{"compound": "amorphous Al90Sc10 oxynitride with 27% N", "method": "r2SCAN+rVV10", "remark": "a learned potential made the glass", "density [g/cm³]": 3.20}
{"compound": "amorphous Si0.58Y0.37Al0.05O1.24N0.37", "method": "a learned potential", "density [g/cm³]": 3.689, "number density [atoms/nm³]": 76.663, "mean coordination of the cations": 4.989}
{"compound": "orthorhombic RhLaO3", "method": "DFT (r2SCAN)", "density [g/cm³]": 7.68, "energy above competing phases [meV/atom]": -70, "cohesive energy [eV/atom]": 5.97, "experiment": "density = 7.866 g/cm³ (perovskite, from unit-cell volume)"}
{"compound": "Mo3Ta3N4", "space_group": "P4mm, No. 99", "method": "r2SCAN+rVV10", "density [g/cm³]": 12.80, "energy above competing phases [meV/atom]": 56, "cohesive energy [eV/atom]": 7.15, "states at Fermi level [per eV per atom]": 0.30}
{"compound": "HfCuTlSe3", "space_group": "Cmcm, No. 63", "method": "r2SCAN+rVV10", "density [g/cm³]": 8.15, "energy above competing phases [meV/atom]": -16, "cohesive energy [eV/atom]": 4.54}
{"compound": "amorphous Fe51Ge49 (at.%)", "method": "DFT (r2SCAN)", "remark": "a learned potential made the glass; some cells are partly ordered", "density [g/cm³]": 7.40}
{"compound": "CuScTe", "space_group": "P4/nmm", "method": "r2SCAN+rVV10", "density [g/cm³]": 6.27, "energy above competing phases [meV/atom]": 357, "cohesive energy [eV/atom]": 4.20, "states at Fermi level [per eV per atom]": 0.21}
{"compound": "Tm2S3", "space_group": "Pnma, No. 62", "method": "HSE06+D3", "density [g/cm³]": 7.34, "energy above competing phases [meV/atom]": -52, "experiment": "density = 6.83 g/cm³ (III, Sb2S3 type, single crystal, directly measured density)"}
{"compound": "SrAu4", "space_group": "I4/mmm", "method": "DFT (r2SCAN)", "remark": "elastically unstable", "density [g/cm³]": 13.3}
{"compound": "InAg3", "space_group": "P63/mmc, No. 194", "method": "DFT (r2SCAN)", "density [g/cm³]": 9.92, "cohesive energy [eV/atom]": 2.81, "states at Fermi level [per eV per atom]": 0.311}
{"compound": "PdMgC", "space_group": "P4/mmm, No. 123", "method": "DFT (r2SCAN)", "density [g/cm³]": 5.56, "energy above competing phases [meV/atom]": 407, "cohesive energy [eV/atom]": 4.55, "states at Fermi level [per eV per atom]": 0.21}
{"compound": "PaCl5", "space_group": "C2/c, No. 15", "method": "rev-vdW-DF2", "density [g/cm³]": 3.76, "energy above competing phases [meV/atom]": -194, "experiment": "density = 3.74 g/cm³ (monoclinic)"}